Calculated properties

Task: estimate the r2SCAN+rVV10 result for trigonal Y₃Zr₂N₄ (space group P-3m1).
Answer: shear modulus G 76.8 GPa, elastic modulus 197 GPa, Poisson's ratio 0.29, crystallographic density Dx 6.17 g/cm³, bulk modulus B 153 GPa and AU 2.1